Crystal	Symmetry	System	Theory	Remark	Result
NiRh4Al3	P4/mmm	(101) surface, ending in half a plane of Al over 2 Rh	r2SCAN	-	local magnetic moment of the topmost Ni atoms 0.92 μB
In₃P₂As	No. 31	(100) facet, 10.5-Å-thick slab	TASK	-	theoretical electronic band gap 1.9 eV
Bi₃(TeO₆)(BO₃)	No. 173	-	r2SCAN	signs depend on the cell's orientation	electronic term of the EO tensor element r33 1.22 pm/V; electronic term of the EO tensor element r13 0.28 pm/V; electronic term of the EO tensor element r51 0.28 pm/V; electronic term of the EO tensor element r41 0.00 pm/V
τ-MnAl	P4/mmm	at 300 K	r2SCAN	-	50% quantile of the κ_L-weighted phonon frequency distribution 151 cm⁻¹; 90% quantile of the κ_L-weighted phonon frequency distribution 266 cm⁻¹
NiPd₂Cu₂	No. 12	-	r2SCAN	-	formation energy per atom 0.0 eV per atom
K₂GeSeS₂	No. 2	-	r2SCAN+rVV10	-	germanium electric field gradient (V_zz) -8.33 ×10²¹ V/m²; EFG asymmetry parameter η at the Ge site 0.85; magnitude of e²qQ/h at the Ge site 39.5 MHz; highest Ge NQR frequency 6.18 MHz; selenium electric field gradient (V_zz) 39.3 ×10²¹ V/m²; EFG asymmetry parameter η at the Se site 0.12
Hg₃BeS₄	No. 121	-	r2SCAN	-	maximum thickness-shear electromechanical coupling coefficient k² 9.3 %; largest effective e_31 of a substrate-clamped film 0.75 C m⁻²; maximum harvesting FOM (e_31,f)²/(ε_0ε_r) 3.2 GPa
Ba3Cu4Si4	C2/m	-	r2SCAN	metallic, and in good metals electrons carry most of the heat	bulk/shear modulus ratio 1.76; longitudinal sound velocity v_L 3.74 km/s; sound velocity v_T (shear mode) 2.13 km/s; v_m 2.36 km/s; characteristic Debye temperature Θ 250 K; minimum lattice thermal conductivity 0.56 W/mK
V5Mo	P4/mmm	-	PET-MAD-S 1.6 (machine-learned potential)	-	formation energy per atom -0.1 eV per atom
CdSiAsP	No. 24	missing As atom (v_As), under the most favorable growth conditions for the defect	r2SCAN with HSE06 band edges	further charges may be stable	defect formation energy of the -3 charge state for E_F at the valence band edge 7.18 eV
Na₃BP₂	No. 14	substitutional Be on the B site (Be_B)	r2SCAN with HSE06 band edges	further charges may be stable	number of unpaired electrons in the 0 charge state 1; number of unpaired electrons in the -1 charge state 0.00
Te	No. 58	-	r2SCAN+rVV10	-	electronic density of states at the Fermi level N(E_F) 0.48 per eV per atom
KSrSbS₄	No. 11	-	r2SCAN+rVV10	-	formation energy per atom -1.2 eV per atom
MnH2CPO6	C2/m	neutral C vacancy, C-rich	r2SCAN+U	-	formation energy 3.0 eV
MnVO4	Cmcm	-	r2SCAN+U	-	largest atomic magnetic moment 3.37 μB; μ_0M_s 0.00 T; energy advantage of parallel spin alignment over the best alternative arrangement -41 meV per magnetic atom
GdInBr₆	No. 5	-	an estimate of Ce³⁺'s light (r2SCAN+U ΔSCF and a learned potential's force constants)	-	estimated Stokes shift of the Ce³⁺ emission 0.45 eV; estimated FWHM of each of the two Ce³⁺ emission bands at room temperature 258 meV
LuCmSe₃	No. 63	-	r2SCAN+rVV10	-	avg. Bader vol. (Lu) 14.2 Å³; mean Bader volume per curium atom 20.2 Å³; avg. Bader vol. (Se) 30.7 Å³
BaV₂Cl₆	No. 162	-	HSE06	-	max. abs. magnetic moment per V atom (within atomic spheres) 2.51 μB
BaPdIn₂	No. 63	-	r2SCAN	-	distance between the nearest palladium and indium atoms 2.78 Å; distance between the nearest barium and palladium atoms 3.23 Å
YVPt₂Sn₂	No. 31	-	r2SCAN	-	yttrium electric field gradient (V_zz) -2.12 ×10²¹ V/m²; EFG asymmetry parameter η at the Y site 0.91; vanadium electric field gradient (V_zz) -1.70 ×10²¹ V/m²; EFG asymmetry parameter η at the V site 0.38; magnitude of e²qQ/h at the V site 2.14 MHz; highest V NQR frequency 0.451 MHz
Pb4Zr3TiO12	I4mm	-	GW (G₀W₀@r2SCAN)	-	theoretical electronic band gap 3.8 eV
Y₂RhPd	No. 26	-	r2SCAN	-	CIELAB lightness L* 76; CIELAB a* (+ red, − green) 1; CIELAB yellow-blue coordinate b* 1; C* 1
Pd₂TiSb	No. 123	Sb-121 Moessbauer spectrometry	r2SCAN	-	isomeric shift of Sb referred to InSb 1.48 mm/s; Sb Mössbauer quadrupole coupling constant e²qQ -8.52 mm/s; antimony electric field gradient (V_zz) 19.4 ×10²¹ V/m²; EFG asymmetry parameter η at the Sb site 0.00
beta-Ga2O3	C2/m	F on O's site next to S on O's site	HSE06	-	complex binding energy (> 0 is attractive) for E_F at midgap 0.11 eV; complex binding energy (> 0 is attractive) for E_F at the CBM 0.11 eV; complex binding energy (> 0 is attractive) for neutral pair from neutral constituents 0.11 eV